| formula | space group | theory | result |
|---|---|---|---|
| P6/mmm ZrB2(10-11) on Fm-3m MgO(100) | - | r2SCAN+rVV10 | minimum interfacial distance 2.37 Å; interface dipole barrier 1.56 eV |
| Cu<sub>6</sub>OF<sub>11</sub> | P1 | r2SCAN shifted to the HSE06 gap | calculated E<sub>onset</sub> − E<sub>g</sub> 0.13 eV; direct optical absorption onset E<sub>onset</sub> at 10 μm⁻¹ 2.37 eV; α<sub>direct</sub> at λ = 589 nm 0.00 per μm; photovoltaic efficiency limit of a 0.5 μm film from direct optical transitions 17.5 % |